1. BaRh2Sn [R-3m, No. 166]: AM05 cell volume (hexagonal axes) 298.1 Å³, number of formula units Z 3, volume per atom 24.85 Å³
2. chalcopyrite AgInS2 [I-42d, No. 122]: r²SCAN unit cell volume (Z = 4) 393.2 Å³
3. MgScSn2 [P4/mmm, No. 123]: GGA-PBEsol volume of the conventional unit cell 88.66 Å³, number of formula units Z 1
4. rock-salt HgS [Fm-3m]: PBEsol+D3(BJ)+SOC volume of the conventional unit cell 156.8 Å³, number of formula units Z 4, volume per atom 19.60 Å³
5. InGa4N5 [P21]: HSE unit cell volume (20 atoms) 241.8 Å³
6. Y9Sc2InN12 [C2/m, No. 12]: GGA-PBE conventional cell volume 675.2 Å³, number of formula units Z 2
7. PtRhNiAl3 [P4mm, No. 99]: SevenNet-l3i5 (machine-learned potential) volume of the conventional unit cell (Z = 1) 81.24 Å³
8. FrUTaO6 [Pnma]: r²SCAN unit cell volume 635.4 Å³, number of atoms in the cell 36